| Formula | Symmetry | Method | Result |
|---|---|---|---|
| Ba1 La1 Pt2 | P2₁/m, #11 | DFT (r2SCAN) | Allen-Dynes logarithmic average frequency ω_ln calculated with the r2SCAN functional 8.0 meV; λ⟨ω²⟩ 26 meV² |
| ErTa4C5 | R-3m | DFT (r2SCAN) | Allen-Dynes logarithmic average frequency ω_ln calculated with the r2SCAN functional 20.2 meV; London magnetic penetration depth of the defect-free crystal from r2SCAN 52 nm; clean-limit coherence length (r2SCAN) 50 nm; relative spread of the superconducting gap Δ_k across the Fermi surface in r2SCAN 40 %; r2SCAN product λ⟨ω²⟩ of EPC constant and mean square phonon frequency 1191 meV²; clean-limit depairing current density 74 MA/cm² |
| Sc1 Tc2 Ti1 | Fm-3m, #225 | DFT (r2SCAN) | Allen-Dynes logarithmic average frequency ω_ln calculated with the r2SCAN functional 16.2 meV; London magnetic penetration depth of the defect-free crystal from r2SCAN 34 nm; clean-limit coherence length (r2SCAN) 97 nm; relative spread of the superconducting gap Δ_k across the Fermi surface in r2SCAN 26 %; r2SCAN product λ⟨ω²⟩ of EPC constant and mean square phonon frequency 251 meV² |
| Be1 Ca1 Si1 | P-6m2, #187 | DFT (r2SCAN) | Allen-Dynes logarithmic average frequency ω_ln calculated with the r2SCAN functional 29.7 meV; London magnetic penetration depth of the defect-free crystal from r2SCAN 69 nm; clean-limit coherence length (r2SCAN) 1036 nm; relative spread of the superconducting gap Δ_k across the Fermi surface in r2SCAN 104 %; r2SCAN product λ⟨ω²⟩ of EPC constant and mean square phonon frequency 595 meV²; B_c(0 K) 4 mT |